Q: What does LDA give for NbIr3 in Pm-3m (+3% uniaxial strain along [110], other dimensions held)?
A: The average DOS within approximately ±0.2 eV of the Fermi level is 0.420 states/eV per atom, the average Fermi velocity is 5.978 10⁵ m/s, the strain energy per atom is 26.66 meV/atom and the applied uniaxial stress (σ > 0 for tension) is 18.43 GPa.

Q: What does r2SCAN give for V3GeN in Cmcm (+3.6% biaxial strain in the (001) plane)?
A: The average DOS within approximately ±0.2 eV of the Fermi level is 0.721 states/eV per atom, the strain energy per atom is 23.61 meV/atom and the mean in-plane stress (negative in compression) is 8.911 GPa.

Task: estimate the HISS result for MnAl in P4/mmm.
Answer: average DOS within approximately ±0.2 eV of the Fermi level 0.369 states/eV per atom, spin polarization near EF -52.27 % and maximum spin magnetic moment on a single atom 3.681 Bohr magnetons
In experiments on MnAl (τ, P4/mmm), the ordered moment is 1.94 μB (for Mn).

Q: What does rVV10 give for TiWP in Pmmn?
A: The average DOS within approximately ±0.2 eV of the Fermi level is 0.638 states/eV per atom.

Q: What does r2SCAN give for AlCu7 in P2/m?
A: The average DOS within approximately ±0.2 eV of the Fermi level is 0.270 states/eV per atom.

Task: estimate the HSE06 result for Fe7Mn in Im-3m.
Answer: average DOS within approximately ±0.2 eV of the Fermi level 0.443 states/eV per atom, spin polarization near EF -51.65 %, shear modulus (VRH average) 59.88 GPa, VRH-averaged elastic modulus E 158.1 GPa, C11 190.7 GPa and C12 124.3 GPa

Q: What does LDA give for Ru2NiAl3 in P4/mmm?
A: The average DOS within approximately ±0.2 eV of the Fermi level is 0.552 states/eV per atom.

Q: What does HISS+SOC give for MgTaOs2 in P4/mmm?
A: The average DOS within approximately ±0.2 eV of the Fermi level is 0.473 states/eV per atom and the average Fermi velocity is 4.398 10⁵ m/s.

Q: What does AM05 give for the Mg3CuAl3Ge2 (10-10) surface in P-62m (11.6 Å film)?
A: The average DOS within approximately ±0.2 eV of the Fermi level is 0.266 states/eV per atom.

Task: estimate the r2SCAN+SOC result for Hf6Bi2As in P-62m.
Answer: average DOS within approximately ±0.2 eV of the Fermi level 0.685 states/eV per atom

Q: What does MVS give for Y2TaAs3O in Immm?
A: The average DOS within approximately ±0.2 eV of the Fermi level is 0.072 states/eV per atom.

Task: estimate the HSE06 result for YNiAu4 in F-43m.
Answer: average DOS within approximately ±0.2 eV of the Fermi level 0.530 states/eV per atom

Task: estimate the r2SCAN+rVV10 result for Ni5GeSn in P4/mmm.
Answer: average DOS within approximately ±0.2 eV of the Fermi level 0.505 states/eV per atom

Task: estimate the vdW-DF-cx result for WTi2S2Te4 in P3m1 (on the lattice of WMo2S2Te4).
Answer: average DOS within approximately ±0.2 eV of the Fermi level 0.748 states/eV per atom

Task: estimate the PBEsol result for HfTi2MoN4 in P3m1.
Answer: average DOS within approximately ±0.2 eV of the Fermi level 0.561 states/eV per atom, shear modulus (VRH average) 137.8 GPa, VRH-averaged elastic modulus E 358.6 GPa, C11 534.6 GPa, C12 177.4 GPa and C13 181.5 GPa

Task: estimate the MGGAC result for FeRh4CuGa2 in P4/mmm.
Answer: average DOS within approximately ±0.2 eV of the Fermi level 0.383 states/eV per atom, spin polarization near EF -28.06 % and maximum spin magnetic moment on a single atom 3.447 Bohr magnetons

Task: estimate the PBEsol result for Ti2VMoN4 in P-6m2.
Answer: average DOS within approximately ±0.2 eV of the Fermi level 0.549 states/eV per atom, shear modulus (VRH average) 219.7 GPa, VRH-averaged elastic modulus E 537.5 GPa, C11 569.5 GPa, C12 186.6 GPa and C13 164.3 GPa

Task: estimate the TM result for Ag2Al3 in I4/mmm (on the lattice of Ru2Al3).
Answer: average DOS within approximately ±0.2 eV of the Fermi level 0.418 states/eV per atom

Q: What does TM give for Sr2Mg2SiGe in P4mm (-1.5% uniaxial strain along [110])?
A: The average DOS within approximately ±0.2 eV of the Fermi level is 0.104 states/eV per atom, the strain energy per atom is 1.065 meV/atom and the applied uniaxial stress (σ > 0 for tension) is -1.276 GPa.

Task: estimate the LDA result for Pt3Au2 in P-3m1 (+3% biaxial strain in the (11-20) plane).
Answer: average DOS within approximately ±0.2 eV of the Fermi level 0.971 states/eV per atom

Q: What does HSE06 give for the VPtGa (1 1 0) surface in I4mm (7.8 Å film)?
A: The average DOS within approximately ±0.2 eV of the Fermi level is 0.555 states/eV per atom.

Q: What does LDA give for In4BAs4Sb in R3m?
A: The average DOS within approximately ±0.2 eV of the Fermi level is 0.085 states/eV per atom.

Task: estimate the PBEsol+SOC result for Sn2GePb5 in Pm (+1.5% biaxial strain in the (001) plane).
Answer: average DOS within approximately ±0.2 eV of the Fermi level 0.172 states/eV per atom

Task: estimate the HSE06 result for Nb3Pd2 in I4/mmm (-3% biaxial strain in the (001) plane).
Answer: average DOS within approximately ±0.2 eV of the Fermi level 0.563 states/eV per atom, strain energy per atom 36.45 meV/atom and mean in-plane stress (negative in compression) -12.96 GPa